Computed values

At the r2SCAN+U level, MgNiF4 (#65) shows a bulk modulus of 114 GPa.
At the r²SCAN level, LaRuZn (P21/c) shows a plasma frequency of 2.14 eV, a rms Fermi velocity of 2.75 ×10⁵ m/s, a resistivity times mean free path of 31.7 ×10⁻¹⁶ Ω m², a lowest plasma frequency of 1.87 eV, a highest plasma frequency of 2.52 eV and a resistivity times mean free path along best axis of 24.1 ×10⁻¹⁶ Ω m².
According to r²SCAN, Zn3W3O8 (#160) has a volume of 11 Å³/atom.
At the HSE level, C on O's site next to Ge on Zr's site in monoclinic ZrO2 (P21/c) (remark: the host may rearrange around C_O–Ge_Zr(+6); C_O–Ge_Zr(+6) may not be converged) shows a net spin moment (charge +6) of 0 μB.